We ran SevenNet-0+D3(BJ) (machine-learned potential) on C₄I₂F₆Te in C2/c and found that its conventional cell volume is 1064 Å³ and its number of atoms in the cell is 52.

When BaSrCd2Cr4O16 in P-4m2 is calculated with PBEsol, the conventional cell volume is 350.4 Å³ and the number of formula units Z is 1.